TiHfSSe₃ (space group C2/m) by rev-vdW-DF2 -> cell volume 541.8 Å³, number of formula units Z 4
Ta₆Si₂B (space group Amm2) by DFT-PBE -> cell volume (Z = 2) 280.1 Å³
Ta₂BaO₆ (space group P3̄1m) by DFT-r2SCAN -> cell volume 140.9 Å³, number of atoms in the cell 9
In₆PAs₅ (space group Cm) by PET-MAD-S 1.6 (machine-learned potential) -> cell volume (24 atoms) 670.8 Å³